Calculated properties

Calculations on BaO (barium oxide) in F-43m with BEEF-vdW yield a unit cell volume (8 atoms) of 215.1 Å³ and a volume per atom of 26.89 Å³. Calculations on Fe5Ta3 in Cmmm with PET-OMat-S (machine-learned potential) yield a unit cell volume (Z = 2) of 215.1 Å³. With PET-OMat-S (machine-learned potential), we obtain for Ag2CdSnTe4 in I-42m a unit cell volume (16 atoms) of 559.1 Å³. With SCAN, we obtain for ISSc in Pmmn a unit cell volume (6 atoms) of 184.2 Å³. With r2SCAN+rVV10, we obtain for Nb2PdTe6 in C2/m a unit cell volume (Z = 2) of 477.2 Å³. With SevenNet-0 (machine-learned potential), we obtain for HfN2OTi in I4mm a unit cell volume of 159.0 Å³ and a number of atoms in the cell of 10. Calculations on Fe3SnTe2 in P63/mmc with r2SCAN+rVV10 yield a unit cell volume of 255.3 Å³, a number of formula units Z of 2 and a volume per atom of 21.28 Å³. With r2SCAN+D3(BJ)-ATM, we obtain for Al3AsInP3 in Pmm2 a unit cell volume of 176.6 Å³, a number of atoms in the cell of 8 and a volume per atom of 22.08 Å³. Calculations on AgNi2Si in P4/mmm with PBEsol yield a unit cell volume (4 atoms) of 48.46 Å³. With r2SCAN, we obtain for Ba2N2Zn in I4/mmm a unit cell volume (10 atoms) of 225.2 Å³. Calculations on ScZr5 in Cm with PBEsol yield a unit cell volume of 269.9 Å³, a number of atoms in the cell of 12 and a volume per atom of 22.50 Å³. Calculations on Mo4W5 in P-3m1 with optB88-vdW yield a unit cell volume (9 atoms) of 144.4 Å³ and a volume per atom of 16.05 Å³.